First-principles data

* Ga$_{5}$AlN$_{6}$ [P3m1, no. 156]: GFN1-xTB (tight binding) unit cell volume 154.3 Å³, number of atoms in the cell 12
* Mg3Cd5O8 [Pm]: SevenNet-0 (machine-learned potential) unit cell volume (16 atoms) 241.3 Å³, volume per atom 15.08 Å³